First-principles data

PdRh in P4/mmm / MACE-MPA-0 (machine-learned potential) / ΔE_mix vs. Fm-3m Pd and Fm-3m Rh 105.2 meV/atom
cubic PdRh3 in Pm-3m, cubic / DFT (r2SCAN) (remark: doubtful: it includes the strain energy of another functional's geometry) / ΔE_mix vs. Fm-3m Pd and Fm-3m Rh 100.8 meV/atom